Computed values

Calculations on indium niobate (C2) with GGA-PBEsol yield a unit-cell volume (Z = 8) of 580.0 Å³ and a volume per atom of 12.08 Å³. Calculations on CdNi2O4 (Imma) with r2SCAN+U yield a unit-cell volume of 308.0 Å³ and a number of atoms in the cell of 28. With RPBE, we obtain for Al1 As2 Ga2 Sb1 (Imm2) a unit-cell volume of 318.6 Å³ and a number of atoms in the cell of 12. Calculations on As2 K3 Na6 P1 (Immm) with r2SCAN meta-GGA yield a unit-cell volume of 579.1 Å³, a number of atoms in the cell of 24 and a volume per atom of 24.13 Å³.